Simulation summary

At the HSE06+D3 level, rhombohedral CaAgTeBr (space group R-3m) shows a unit cell volume (hexagonal axes) of 712.5 Å³, a number of atoms in the cell of 24 and a volume per atom of 29.69 Å³.

At the Stillinger-Weber (force field) level, orthorhombic Cd<sub>2</sub>HgZnS<sub>2</sub>Se<sub>2</sub> (space group Aem2) shows a volume of the unit cell of 800.5 Å³ and a number of formula units Z of 4.

According to PET-OMat-S (machine-learned potential), monoclinic Na<sub>2</sub>Li<sub>2</sub>RhO<sub>4</sub> (space group C2/m) has a unit-cell volume of 205.5 Å³ and a number of atoms in the cell of 18.

At the PET-OMat-S (machine-learned potential) level, monoclinic Ca<sub>2</sub>Au<sub>2</sub>Al (space group C2/c) shows a volume of the conventional unit cell (20 atoms) of 477.1 Å³ and a volume per atom of 23.86 Å³.

At the r²SCAN+rVV10 level, K2Ge3O7 (space group P42/mnm) shows a unit cell volume of 739.7 Å³ and a number of atoms in the cell of 48.

According to r2SCAN, BaPbBO3Br (space group P3) has a volume of the conventional unit cell (7 atoms) of 162.1 Å³.

According to r2SCAN, TaRu (space group Cmcm) has a unit cell volume (8 atoms) of 128.7 Å³.

According to PBE, PtNi3Si4 (space group R3) has a volume of the unit cell (hexagonal axes, 24 atoms) of 299.4 Å³ and a volume per atom of 12.47 Å³.